Calculated properties

r²SCANh gives AgH6LaSr (I4mm) a cell volume of 216.7 Å³ and a number of formula units Z of 2. DFT-PBEsol gives BiCu2LaS4 (P2/m) a volume of the unit cell (Z = 1) of 159.0 Å³. SevenNet-0 (machine-learned potential) gives gamma-Y2Si2O7 (P21/c) a cell volume V of 292.6 Å³, a number of formula units Z of 2 and a volume per atom of 13.30 Å³. DFT (r2SCAN) gives AlNi (R-3m) a cell volume V (hexagonal axes, Z = 3) of 73.13 Å³ and a volume per atom of 12.19 Å³. DFT (r2SCAN) gives TiV3 (Immm) a cell volume (Z = 2) of 118.8 Å³. DFT-PBE gives t-zirconium oxide a cell volume of 69.28 Å³ and a number of formula units Z of 2. TPSS predicts that GeMg4Se5 (I4/m) has a unit-cell volume of 421.8 Å³, a number of atoms in the cell of 20 and a volume per atom of 21.09 Å³. OFR2 gives CSnTi3 (Pm-3m) a volume of the unit cell of 74.88 Å³ and a number of atoms in the cell of 5.